DFT results

Crystal, Space group, Theory, Remark, Result, measured
monoclinic Cs₂NpBr₄F₂, C2/m, r2SCAN+U, -, energy above hull 30 meV/atom; density 4.68 g/cm³, -
Rb2Si2S5, C2/c, r2SCAN+rVV10, -, energy above hull 0.0 meV/atom; cohesive energy 4.14 eV/atom; density 2.62 g/cm³, -
orthorhombic CsBe₄(BO₃)₃, Pnma, r²SCAN, -, energy above hull 0.0 meV/atom; cohesive energy 6.31 eV/atom; density 3.17 g/cm³, "density = 3.176 g/cm³ (calculated from X-ray cell, X-ray diffraction)"
triclinic RbInI₃, P1̄, r2SCAN+rVV10, -, energy above hull 0.0 meV/atom; cohesive energy 2.63 eV/atom; density 4.22 g/cm³; formation energy with spin-orbit coupling -1.049 eV/atom, -
orthorhombic Ca₃WN₄, Pnma, r²SCAN, -, energy above hull 0.0 meV/atom; cohesive energy 5.44 eV/atom; density 4.83 g/cm³; formation energy with spin-orbit coupling -1.267 eV/atom, -
BaPd(NO2)4·H2O, P21/c, r²SCAN, -, energy above hull 90 meV/atom; cohesive energy 4.08 eV/atom; density 3.37 g/cm³, -
monoclinic Rb₂(NH₃)₂C₂, C2/m, r²SCAN, -, energy above hull 188 meV/atom; cohesive energy 3.55 eV/atom; density 2.53 g/cm³, -
CrTeI, P3m1, r2SCAN+rVV10, -, energy above hull 0.0 meV/atom; cohesive energy 3.11 eV/atom; density 5.75 g/cm³; formation energy with spin-orbit coupling -0.529 eV/atom, -
triclinic Tl₂GaTiBr₆, P1̄, r2SCAN+U+rVV10, -, energy above hull 60 meV/atom; density 5.32 g/cm³; formation energy with spin-orbit coupling -1.000 eV/atom, -
monoclinic CeTiO₄, P2/c, r²SCAN, -, energy above hull 28 meV/atom; cohesive energy 6.83 eV/atom; density 5.80 g/cm³, -
tetragonal MnIn₂F₄, I4/mmm, r2SCAN+U, -, energy above hull 126 meV/atom; density 4.95 g/cm³, -
monoclinic V₂O₂(OH)₃, Cm, r2SCAN+U+rVV10, -, energy above hull 6 meV/atom; density 3.60 g/cm³, "V2O2(OH)3 (häggite, C2/m): density = 3.53 g/cm³ (from X-ray cell)"
monoclinic PbCd₂ZnF₈, P2/m, r²SCAN, -, energy above hull 64 meV/atom; cohesive energy 3.60 eV/atom; density 5.95 g/cm³; formation energy with spin-orbit coupling -2.441 eV/atom, -
BiGa(SeO3)3, P212121, r²SCAN, -, energy above hull 0.0 meV/atom; cohesive energy 3.89 eV/atom; density 5.27 g/cm³; formation energy with spin-orbit coupling -1.122 eV/atom, -
monoclinic KSrTiBr₆, Cc, r2SCAN+U+rVV10, -, energy above hull 37 meV/atom; density 3.93 g/cm³, -
trigonal Ra₂NH, P3̄m1, r2SCAN+rVV10, -, energy above hull 0.0 meV/atom; cohesive energy 3.17 eV/atom; density 7.86 g/cm³; formation energy with spin-orbit coupling -0.556 eV/atom, -
trigonal RbTlCaCl₆, P312, r2SCAN+rVV10, -, energy above hull 27 meV/atom; cohesive energy 3.35 eV/atom; density 3.12 g/cm³; formation energy with spin-orbit coupling -1.863 eV/atom, -
monoclinic Rb₂SmYSe₄, P2/m, r2SCAN+rVV10, 4f levels left out, energy above hull 2 meV/atom; density 4.90 g/cm³, -
tetragonal LuBi₂O₄Br, P4/mmm, r²SCAN, -, energy above hull 0.0 meV/atom; cohesive energy 4.85 eV/atom; density 8.94 g/cm³; formation energy with spin-orbit coupling -2.035 eV/atom, -
KNpSnBr6, P-31c, r2SCAN+rVV10, -, energy above hull 62 meV/atom; cohesive energy 3.56 eV/atom; density 4.33 g/cm³; formation energy with spin-orbit coupling -1.511 eV/atom, -
monoclinic PdSe₂Br₂, C2/m, r2SCAN+rVV10, -, energy above hull 0.0 meV/atom; cohesive energy 2.87 eV/atom; density 5.74 g/cm³, -
shirokshinite (K₀.₅Na₀.₅MgSi₂O₅F), -, r²SCAN, -, energy above hull 0.0 meV/atom; cohesive energy 5.79 eV/atom; density 2.90 g/cm³, -
monoclinic AuGaS₂, Cc, r²SCAN, -, energy above hull 34 meV/atom; cohesive energy 3.56 eV/atom; density 6.26 g/cm³; formation energy with spin-orbit coupling -0.506 eV/atom, -
triclinic C₁₆H₁₈Cu₄I₄N₆, P1̄, r2SCAN+rVV10, -, energy above hull 229 meV/atom; cohesive energy 4.56 eV/atom; density 2.97 g/cm³; formation energy with spin-orbit coupling -0.043 eV/atom, -
RbKMg2As2, P4mm, r2SCAN+rVV10, -, energy above hull 3 meV/atom; cohesive energy 2.76 eV/atom; density 3.27 g/cm³, -
triclinic Ba₂Cr₄GeSe₁₀, P1̄, r2SCAN+rVV10, -, energy above hull 0.0 meV/atom; cohesive energy 4.14 eV/atom; density 5.43 g/cm³, "density = 5.456 g/cm³ (triclinic, X-ray density)"
tetragonal Tl₂WCl₆, I4/mmm, r2SCAN+U+rVV10, -, energy above hull 0.0 meV/atom; density 5.69 g/cm³, -
cubic Nd₃Au₃Sb₄, I4̄3d, r2SCAN+rVV10, 4f levels left out, energy above hull 0.0 meV/atom; density 9.95 g/cm³; formation energy with spin-orbit coupling -1.010 eV/atom, -
Ag3NbCl2F6, C2/m, r²SCAN, -, energy above hull 19 meV/atom; cohesive energy 4.01 eV/atom; density 4.54 g/cm³, -
orthorhombic La₂Mn₂Se₅, Ima2, r2SCAN+rVV10, -, energy above hull 102 meV/atom; cohesive energy 4.83 eV/atom; density 5.46 g/cm³, -
CsYSeS, P63mc, r2SCAN+rVV10, -, energy above hull 4 meV/atom; cohesive energy 4.83 eV/atom; density 4.58 g/cm³, -
Ba2LaBiO6, Pn-3, r²SCAN, -, energy above hull 13 meV/atom; cohesive energy 5.32 eV/atom; density 6.96 g/cm³; formation energy with spin-orbit coupling -2.540 eV/atom, -